Simulation summary

r2SCAN predicts that SrMnNiGe2 (I-4m2, No. 119) has an E_form of -0.5 eV/atom.
r2SCAN+rVV10 predicts that FrPmSe2 (R-3m, No. 166) has an E_form of -2.0 eV/atom.
r2SCAN gives MgGaAl (Pnma, No. 62) an E_form of -0.1 eV/atom.
LDA gives SnGeSb2Te5 (R3m, No. 160) an E_form of -0.1 eV/atom.
r2SCAN gives ScTa6C3S6 (C2/m, No. 12) an E_form of -1.2 eV/atom.
r2SCAN predicts that LiCu4Se4 (R-3m, No. 166) (non-spin-polarized) has an E_form of -0.3 eV/atom.
vdW-DF2 predicts that Li4Ta3NbO12 (Im-3m, No. 229) has an E_form of -2.9 eV/atom.
r2SCAN gives ZnBe3Se4 (P6_3mc, No. 186) an E_form of -0.9 eV/atom.
r2SCAN+rVV10 gives Zr2AlSi (Amm2, No. 38) an E_form of -0.8 eV/atom.
r2SCAN gives Pb2InTaO6 (P4/mmm, No. 123) an E_form of -2.0 eV/atom.
PBEsol predicts that YInSe3 (P2_1/m, No. 11) has an E_form of -1.2 eV/atom.
HSE06 gives CeNi (Cmcm, No. 63) an E_form of -0.3 eV/atom. Experimentally, it has a formation enthalpy of -60.6 kJ/mol, or -0.314 eV/atom (CrB type).